DFT results

1. V3Ca2O8 in C2/m: r2SCAN+DMFT at 600 K with no U on the anions solar absorptance α_s of a 200 nm thick film (DMFT) 41.3 %